Calculations on K2NaTaO8 in I-42m with DFT (PBEsol) yield a unit cell volume (24 atoms) of 335.4 Å³ and a volume per atom of 13.97 Å³.